Simulation summary

Within PBEsol+DMFT, Sc5Ir4Pd (No. 123) is found to have an electronic specific-heat coefficient γ of 6.47 mJ/(mol K²).

Within PBEsol+DMFT, CaCuCl4 (I4/mcm) is found to have an electronic specific-heat coefficient γ of 9.384 mJ/(mol K²).